Sc2GeS (space group R-3m) by DFT-PBEsol -> cell volume V (hexagonal axes) 223.8 Å³, number of atoms in the cell 12
SnSi3S8 (space group C2) by MACE-MPA-0 (machine-learned potential) -> cell volume V (24 atoms) 595.7 Å³
CdMg7O8 (space group R-3m) by DFT-r2SCAN -> unit cell volume (hexagonal axes, 48 atoms) 466.4 Å³
ScBiTi2O6 (space group R3) by MACE-MPA-0 (machine-learned potential) -> volume of the conventional unit cell (hexagonal axes) 361.9 Å³, number of atoms in the cell 30, volume per atom 12.06 Å³
TiTaSi (space group I4/mmm) by DFT-r2SCAN -> cell volume 186.8 Å³, number of atoms in the cell 12, volume per atom 15.57 Å³
Te4Ti3 (space group C2/m) by PET-OMat-S (machine-learned potential) -> volume of the conventional unit cell (14 atoms) 342.2 Å³, volume per atom 24.44 Å³
NiPdSi2 (space group P2_1/m) by PET-OMat-S (machine-learned potential) -> conventional cell volume (Z = 2) 109.2 Å³
InScSe2 (space group R3m) by DFT-HSE06 -> conventional cell volume (hexagonal axes, 12 atoms) 307.9 Å³
CdMgO4Zn2 (space group Amm2) by PBE+D3 -> conventional cell volume 221.1 Å³, number of formula units Z 2
AgInTe4Tl4 (space group I222) by DFT-PBEsol -> conventional cell volume (Z = 2) 671.6 Å³
YRhZn4 (space group F-43m) by DFT-PBEsol -> cell volume 363.1 Å³, number of formula units Z 4
MgZr7H16 (space group Fm-3m) by DFT-r2SCAN -> volume of the conventional unit cell 873.6 Å³, number of atoms in the cell 96, volume per atom 9.100 Å³
HfMoV4 (space group Cmmm) by r²SCAN+rVV10 -> cell volume V (Z = 2) 179.2 Å³
AlBa8Ga3Ir4 (space group R3m) by HSE12s -> volume of the unit cell (hexagonal axes) 1798 Å³, number of formula units Z 3, volume per atom 37.45 Å³
Mo2Nb3Ru (space group Cmmm) by DFT-r2SCAN -> unit-cell volume (24 atoms) 392.9 Å³
Ba2OTe (space group P4/nmm) by MACE-MPA-0 (machine-learned potential) -> unit-cell volume 265.8 Å³, number of formula units Z 2, volume per atom 33.22 Å³
SrCdAs2O7 (space group P-1) by DFT-r2SCAN -> unit cell volume 301.2 Å³, number of formula units Z 2, volume per atom 13.69 Å³
Al2IrRh (space group Fm-3m) by r²SCAN+rVV10 -> unit-cell volume (Z = 4) 211.6 Å³, volume per atom 13.23 Å³
Hf3InN (space group Pm-3m) by rVV10 -> unit cell volume (Z = 1) 91.80 Å³
Nb6Si (space group C2/m) by DFT-r2SCAN -> volume of the unit cell (Z = 4) 491.4 Å³, volume per atom 17.55 Å³
LiC (space group Fm-3m) by r²SCAN+D3(BJ) -> cell volume (8 atoms) 75.30 Å³, volume per atom 9.413 Å³
Br2OS (space group P2_1/m) by r²SCAN+D3(BJ)-ATM -> unit cell volume 216.8 Å³, number of atoms in the cell 8
BaO4Rb2Si (space group C2/m) by DFT (LDA) -> unit cell volume (32 atoms) 573.4 Å³, volume per atom 17.92 Å³
P2PtSi2 (space group C2/c) by DFT-r2SCAN -> unit cell volume (40 atoms) 684.4 Å³